{"compound": "KCuNiF6", "space_group": "P4/nmm", "method": "r2SCAN+U", "net magnetic moment [μB/formula unit]": 0.00}
{"compound": "K2SnTe5", "space_group": "I4/mcm", "method": "r2SCAN+rVV10", "total magnetization per formula unit [Bohr magnetons]": 0.00}